Calculated properties

| formula | space group | case | functional | result |
|---|---|---|---|---|
| Sc3Mg2In | P-3m1 | (10-12) surface, ending in Sc3Mg2In over Sc3Mg2In | DFT (r2SCAN) | outward relaxation of surface Mg atoms relative to the slab center 0.10 Å; outward relaxation of surface In atoms relative to the slab center -0.05 Å |
| (110)-oriented Li$_{4}$NpO$_{5}$ surface | I4/m, #87 | Li termination above O and Li | DFT (r2SCAN) | outward relaxation of surface Li atoms relative to the slab center -0.16 Å |